compound, space group, system, functional, remark, formation energy from the elements [eV per atom], measured
Ga2Mg2S3Se2, P1, -, r2SCAN, -, -1.12, -
WxMo1−xSi2 (x = 0.238), I4/mmm, random substitutional alloy, r2SCAN, -, -0.43, -
Au6GaSnSr2, Pmmn, -, r2SCAN, -, -0.55, -
BiCoSb, Pmn2_1, -, r2SCAN, -, 0.07, -
Ni2MoGa, P4/mmm, -, r2SCAN, -, -0.17, -
Ir3Sn2Ti2, R3m, -, r2SCAN, -, -0.66, -
LuMgNi2P2, P-3m1, -, optB88-vdW, doubtful: it includes the strain energy of another functional's geometry, -0.88, -
CaRh2Sn, Fm-3m, -, r2SCAN, -, -0.58, -
Ac3H3LiNa2Sb3, R32, -, r2SCAN, -, -0.91, -
monoclinic O2W, -, -, PBE, -, -1.90, formation enthalpy = -570 kJ/mol (298 K)
CHf2V, P6_3/mmc, -, r²SCAN+D3(BJ), -, -0.34, -
CaRh2Zn3, P6/mmm, -, r2SCAN, -, -0.50, -
MoO5V, P4/n, -, revPBE, -, -2.06, -
Nb2W2CN2, P1, -, PBEsol, -, -0.58, -
gamma-NOTa, -, -, r2SCAN, -, -2.13, -
BiSe3Si2Y6, C2/m, -, r²SCAN+rVV10, -, -1.55, -
SiGe, Iba2, -, TPSS, doubtful: it includes the strain energy of another functional's geometry, 0.16, -
AuTe2Y, Ima2, -, r²SCAN+rVV10, -, -1.04, -
B6Nb4V, Cmmm, -, r2SCAN, -, -0.80, -
AsIr3La8Te4, R-3m, -, r²SCAN+rVV10, -, -1.43, -
GeO4Zr, I-4m2, -, SevenNet-l3i5 (machine-learned potential), -, -2.35, -
Ce2Mn2C3, C2/m, -, r2SCAN, -, -0.27, -
Bi2SnTe, I-42d, -, PBEsol, -, 0.24, -
Y4Mg3Co, P4/mmm, -, r2SCAN, -, -0.11, -
I6TeTl2, P2_1/c, -, HSE06, -, -0.43, -
Al6Co4NbTa, I4/mmm, -, PBEsol, -, -0.50, -
As2BaCu2O2Sr3, Pm, -, AM05, doubtful: it includes the strain energy of another functional's geometry, -1.38, -
BrF6HgP, P1, -, r²SCAN+rVV10, -, -2.27, -
Cl3RbZn, Cmc2_1, -, r²SCAN+rVV10, -, -1.81, -
S3SnTl2, C2/m, -, HSEsol, -, -0.42, -
LiMg5RbTe8Zn2, Cm, -, HSEsol, -, -0.89, -
FeMo2W, Cmm2, -, r2SCAN, -, 0.10, -